β2-Na2UF6: calculated and measured properties

Lattice constant a
- experiment: 5.95 Å (β2)
- calculated, PBEsol: 5.992 Å

Density
- experiment: 5.74 g/cm³ (β2, hexagonal, X-ray diffraction)
- calculated, r²SCAN+U: 5.79 g/cm³
- calculated, PBEsol: 5.784 g/cm³

Lattice constant c
- experiment: 3.74 Å (β2)
- experiment: 3.73 Å (β2)
- calculated, PBEsol: 3.675 Å